{"compound": "amorphous Ni72N28", "method": "r2SCAN", "remark": "a learned potential made the glass", "harmonic heat capacity (100 K) [J/(g K)]": 0.243, "harmonic heat capacity (150 K) [J/(g K)]": 0.327, "harmonic heat capacity (200 K) [J/(g K)]": 0.383, "harmonic heat capacity (250 K) [J/(g K)]": 0.422, "harmonic heat capacity (300 K) [J/(g K)]": 0.449, "harmonic heat capacity (400 K) [J/(g K)]": 0.483}
{"compound": "Rh₅La₇", "space_group": "Cm", "method": "r2SCAN", "shear modulus [GPa]": 9, "Young's modulus [GPa]": 26}
{"compound": "HfSc₈", "space_group": "I4/mmm", "method": "r2SCAN", "mean Bader charge (Sc) [e]": 0.47}
{"compound": "IrSbAs", "space_group": "P2₁/c", "system": "antimony vacancy", "method": "r2SCAN with HSE06 band edges", "remark": "further charges may be stable", "emission width at 300 K (electron capture at charge 0) [eV]": 0.21}
{"compound": "Fe₄Mn₂BaO₁₁", "space_group": "Cc", "method": "r2SCAN+U", "shear modulus [GPa]": 84, "Young's modulus [GPa]": 215}
{"compound": "two-layer pseudowollastonite (CaSiO3)", "space_group": "C2/c", "method": "r2SCAN+rVV10", "density [g/cm³]": 2.96, "energy above competing phases [meV/atom]": 16, "cohesive energy [eV/atom]": 6.42, "experiment": "density 2.905 g/cm³ (α, pseudowollastonite)"}
{"compound": "Al₂SrSb₂O₇", "space_group": "R32", "method": "r2SCAN", "volume [Å³ per atom]": 16.1}
{"compound": "AcMgAgSb2", "space_group": "P3m1", "method": "r2SCAN+rVV10", "density [g/cm³]": 6.76, "energy above competing phases [meV/atom]": 5, "cohesive energy [eV/atom]": 3.67}
{"compound": "Ir₂GaBiS₆", "space_group": "P2₁/m", "system": "manganese substitutional on iridium, Wyckoff 2e, x = 0.25, y = 0.25, z = 0.75", "method": "r2SCAN with HSE06 band edges", "remark": "further charges may be stable", "zero phonon line (electron capture at charge 0) [eV]": 1.03, "relaxation energy (electron capture at charge 0) [eV]": 0.26, "mean phonon energy (electron capture at charge 0) [meV]": 29, "emission peak if radiative (electron capture at charge 0) [eV]": 0.77}
{"compound": "K2BaSbH", "space_group": "P4/mmm", "method": "r2SCAN+rVV10", "hole mass (in the ab plane) [m_e]": 0.25, "hole mass (along c) [m_e]": 3.9}
{"compound": "Cu₄KCl₇", "space_group": "Pmn2₁", "method": "r2SCAN+U+rVV10", "formation energy [eV per atom]": -0.97}
{"compound": "SnPbMg₂Cs₄", "space_group": "Amm2", "method": "r2SCAN", "electrons per atom (filled shells, Cs 5p)": 6.0, "band centre from the valence band top (filled shells, Cs 5p) [eV]": -10.12, "electrons per atom (filled shells, Pb 6s)": 1.8, "band centre from the valence band top (filled shells, Pb 6s) [eV]": -7.75, "electrons per atom (filled shells, Pb 6p)": 4.0, "band centre from the valence band top (filled shells, Pb 6p) [eV]": -0.69}
{"compound": "Sb₂Se₂S", "space_group": "R3m", "method": "rev-vdW-DF2", "remark": "doubtful: the gap is so narrow that the bands may be inverted", "hole mass (harmonic mean over directions) [m_e]": 0.845}
{"compound": "Cd₅CoLa", "space_group": "P4/mmm", "system": "lattice fixed to that of LaCoIn₅", "method": "HSE06", "remark": "doubtful: the cells may be in different spin or electronic states, so their differences needn't come from the stated change", "lowest optical phonon at the zone centre (negative if imaginary) [cm⁻¹]": -126.9}
{"compound": "Ga₂CuCr", "space_group": "P4/mmm", "method": "r2SCAN", "unscreened plasma energy of free electrons [eV]": 4.27, "lowest plasmon [eV]": 15.30, "sunlight absorbed by an opaque piece [%]": 44, "daylight through a 10 nm film [%]": 15, "mean interband ε2 from 800 to 2500 nm": 25}
{"compound": "PbIn₂AgBa", "space_group": "I4mm", "method": "r2SCAN", "states at the Fermi level per eV per atom of its element (Ba 5d)": 0.25, "states at the Fermi level per eV per atom of its element (Ag 4d)": 0.038, "states at the Fermi level per eV per atom of its element (In 5s)": 0.070, "states at the Fermi level per eV per atom of its element (In 5p)": 0.23, "states at the Fermi level per eV per atom of its element (Pb 6s)": 0.008, "states at the Fermi level per eV per atom of its element (Pb 6p)": 0.31}
{"compound": "Ni₆MoSb", "space_group": "Pmm2", "method": "r2SCAN", "interband ε2 (3 eV)": 15, "interband ε2 (5 eV)": 7.9}
{"compound": "PtRuNb₁₄", "space_group": "Cmmm", "method": "r2SCAN", "plasma frequency [eV]": 5.22, "rms Fermi velocity [×10⁵ m/s]": 4.71, "resistivity times mean free path [×10⁻¹⁶ Ω m²]": 9.30, "lowest plasma frequency [eV]": 4.51, "highest plasma frequency [eV]": 6.10, "resistivity times mean free path along best axis [×10⁻¹⁶ Ω m²]": 7.04}
{"compound": "RuZrSc₂", "space_group": "Imm2", "method": "r2SCAN", "unscreened plasma energy of free electrons [eV]": 3.51, "least unscreened plasma energy over polarisations [eV]": 3.25, "lowest plasmon [eV]": 8.99, "sunlight absorbed by an opaque piece [%]": 45, "daylight through a 10 nm film [%]": 23, "width of hyperbolic range [eV]": 0.00}
{"compound": "ordered AgAlTe₀.₅S₁.₅", "space_group": "C2", "method": "r2SCAN shifted to the HSE06 gap", "refractive index at 589 nm (along a)": 2.49, "refractive index at 589 nm (along b)": 2.53, "refractive index at 589 nm (perpendicular to the ab plane)": 2.59}
{"compound": "CH₇P₇O₄", "space_group": "Pc", "system": "under biaxial strain of +1% in the (100) plane", "method": "r2SCAN+D3(BJ)", "mean electron effective mass [electron masses]": 2.45}
{"compound": "Hf₂LuCaN₄", "space_group": "P2/m", "method": "r2SCAN", "density [g/cm³]": 10.38, "energy above competing phases [meV/atom]": 10, "cohesive energy [eV/atom]": 6.71, "states at Fermi level [per eV per atom]": 0.14}
{"compound": "C₅H₉NO₆P₂S", "space_group": "P1̄", "method": "r2SCAN+rVV10", "mean Bader charge (C) [e]": -0.12, "mean Bader charge (H) [e]": 0.36, "mean Bader charge (P) [e]": 3.66, "mean Bader charge (O) [e]": -1.51, "mean Bader charge (N) [e]": -1.37, "mean Bader charge (S) [e]": 0.48}
{"compound": "InMgCa", "space_group": "P6₃/mmc", "method": "r2SCAN", "reflectance (450 nm) [%]": 45, "reflectance (550 nm) [%]": 60, "reflectance (633 nm) [%]": 65, "reflectance (650 nm) [%]": 65}